ScTiGa6 [P4/mmm] / DFT-r2SCAN / distance to the convex hull: 31 meV/atom / cohesive energy: 3.64 eV per atom / density of states at the Fermi energy: 0.32 per eV per atom / unrenormalized Sommerfeld coefficient γ_0: 6.00 mJ/(mol K²) / ρ: 6.59 g/cc
TaNbB2 [P4/mmm] / PBEsol+DMFT / Sommerfeld coefficient γ: 1.784 mJ/(mol K²)
tetragonal TiNbIn₂ [P4/mmm] / PBEsol+DMFT / Sommerfeld coefficient γ: 6.888 mJ/(mol K²)
tetragonal Sr₂ZrPdO₆ [P4/mmm], P4/mmm order with 33% unlike pairs / PBEsol+DMFT / Sommerfeld coefficient γ: 2.07 mJ/(mol K²)
FeB-type YNi [Pnma] / DFT-r2SCAN / distance to the convex hull: 0.0 meV/atom / cohesive energy: 4.76 eV per atom / density of states at the Fermi energy: 0.70 per eV per atom / unrenormalized Sommerfeld coefficient γ_0: 3.30 mJ/(mol K²) / ρ: 6.10 g/cc
tetragonal ZrIrRhIn [I4̄m2] / PBEsol+DMFT / Sommerfeld coefficient γ: 2.604 mJ/(mol K²)
cubic Sc₄NiPd [F4̄3m] / DFT-r2SCAN / distance to the convex hull: 0.0 meV/atom / cohesive energy: 4.65 eV per atom / density of states at the Fermi energy: 1.26 per eV per atom / unrenormalized Sommerfeld coefficient γ_0: 17.88 mJ/(mol K²) / ρ: 4.96 g/cc
LaGeBi [Cmcm] / r²SCAN, harmonic / r2SCAN ratio of the top to the bottom of the first phonon gap (1 if gapless): 1.21 / zero-point vibrational energy (ZPVE) from the r2SCAN meta-GGA: 19.2 meV/atom / vib. entropy (298 K, r2SCAN): 132.6 J/(mol K)
orthorhombic Sr₂LaIn₃ [Cmmm] / DFT-r2SCAN / distance to the convex hull: 26 meV/atom / cohesive energy: 3.02 eV per atom / density of states at the Fermi energy: 0.48 per eV per atom / unrenormalized Sommerfeld coefficient γ_0: 6.78 mJ/(mol K²) / ρ: 5.61 g/cc
tetragonal Ta₅Mn₄Rh [P4/mmm] / DFT-r2SCAN / distance to the convex hull: 56 meV/atom / cohesive energy: 5.98 eV per atom / density of states at the Fermi energy: 0.37 per eV per atom / unrenormalized Sommerfeld coefficient γ_0: 8.7 mJ/(mol K²) / ρ: 14.07 g/cc / SOC-corrected formation energy: -0.175 eV per atom
cubic GdNi₂O₄ [Fd3̄m] / r²SCAN+U / distance to the convex hull: 192 meV/atom / density of states at the Fermi energy: 0.52 per eV per atom / unrenormalized Sommerfeld coefficient γ_0: 8.54 mJ/(mol K²) / ρ: 6.77 g/cc
compound Ni₃In₇ / DFT-r2SCAN / relative formation volume ΔV_f/V_elements: -10.19 % / formation energy (E_form): -176.1 kJ/mol / formation energy relative to competing phases: -14.8 kJ/mol
orthorhombic RhPtPd₂Ga₂ [Pmc2₁], (1 1 0) surface, 3.6 Å film / PBEsol+DMFT / Sommerfeld coefficient γ: 13.902 mJ/(mol K²)
IrCo5Ag2 [Amm2], -1% uniaxial strain along [001] / PBEsol+DMFT / Sommerfeld coefficient γ: 239.20 mJ/(mol K²)
trigonal RbLiNpCl₆ [P3̄1c] / r²SCAN+rVV10 / Cv (T = 50 K): 96.3 J/(mol K) / Cv (T = 100 K): 155.7 J/(mol K) / Cv (T = 200 K): 200.7 J/(mol K) / Cv (T = 298 K): 212.4 J/(mol K) / Cv (T = 600 K): 221.4 J/(mol K) / Cv (T = 1000 K): 223.2 J/(mol K)
Hf2SnV2S10 [P-3m1] / PBEsol+DMFT / Sommerfeld coefficient γ: 75.98 mJ/(mol K²)